{"formula": "EuRu4B4", "sg": "I41/acd, tetragonal", "xc": "DFT-r2SCAN", "magnetisation μ_0M [T]": 0.63, "spin polarization at E_F [%]": 41}
{"formula": "ZnGa5Al6", "sg": "C2/m, monoclinic", "xc": "DFT-r2SCAN", "V_zz at the Zn nucleus [×10²¹ V/m²]": -1.67, "quadrupole asymmetry parameter for zinc": 0.02, "magnitude of C_Q(Zn) [MHz]": 4.94, "max. NQR freq. (Zn) [MHz]": 1.48}
{"formula": "YPd8In2", "sg": "C2/m, monoclinic", "xc": "DFT-r2SCAN", "ρλ figure of merit along the worst transport axis [×10⁻¹⁶ Ω m²]": 19.1}
{"formula": "Ba0.5Pb0.5TiO3/SrZr0.5Ti0.5O3 on SrZr0.5Ti0.5O3(001)", "xc": "a dielectric-dependent hybrid + SOC", "valence-band offset (Ba0.5Pb0.5TiO3 minus SrZr0.5Ti0.5O3) [eV]": 1.052, "calculated bandgap of Ba0.5Pb0.5TiO3 [eV]": 2.604, "calculated bandgap of SrZr0.5Ti0.5O3 [eV]": 4.598}
{"formula": "K3GdAs2S8", "sg": "C2/c, monoclinic", "xc": "r2SCAN+rVV10", "B_0 [GPa]": 19}
{"formula": "Ba3ZrF10", "sg": "Cmcm", "xc": "DFT-r2SCAN", "max. phonon frequency [cm-1]": 548, "frequency of the uppermost LO branch as q → 0 [cm-1]": 548, "⟨ω_ph⟩ [cm-1]": 229, "Debye temperature from the first moment of the phonon density of states [K]": 440, "widest gap in the phonon density of states [cm-1]": 0, "zero-point energy (ZPE) [meV/atom]": 42.6}
{"formula": "YFe5Ga7", "sg": "Imm2, orthorhombic", "xc": "r2SCAN + SOC", "spin magnetization [T]": 0.72}
{"formula": "Ag2BeGeO4", "sg": "I-4", "case": "at 300 K", "xc": "DFT-r2SCAN", "median mean free path Λ of thermal energy carriers [nm]": 4.0, "median speed of heat-carrying phonons [km s⁻¹]": 1.8, "median relaxation time τ of the heat carriers [ps]": 3.6}
{"formula": "Cs2Pb2BrCl5", "sg": "Cm, monoclinic", "xc": "DFT-PBEsol", "directionally averaged hole effective mass (harmonic mean) [mₑ]": 0.815, "Hill shear modulus [GPa]": 7.46, "modulus of elasticity (Hill average) [GPa]": 19.82, "largest normal-mode wavenumber at the simulation cell's Brillouin-zone center [cm-1]": 223.9, "mixing energy relative to CsPbBr3 and CsPbCl3 in the Cmcm structure [meV/atom]": 0.194, "polycrystalline Poisson's ratio ν (Hill average)": 0.329}
{"formula": "Na2CeP2", "sg": "P-3m1, trigonal", "xc": "DFT-r2SCAN", "calculated E_gap [eV]": 0.89}
{"formula": "InxGa1−xAs (x = 0.625)/AlSb heterojunction, pseudomorphic on GaSb(001)", "xc": "HSE06 + SOC", "conduction-band offset (AlSb minus In0.625Ga0.375As) [eV]": 1.36, "valence-band offset (In0.625Ga0.375As minus AlSb) [eV]": -0.0702, "calculated bandgap of In0.625Ga0.375As [eV]": 0.168, "calculated bandgap of AlSb [eV]": 1.46}
{"formula": "MgHgO2", "sg": "C2/c, monoclinic", "xc": "DFT-PBEsol", "B_0 [GPa]": 99}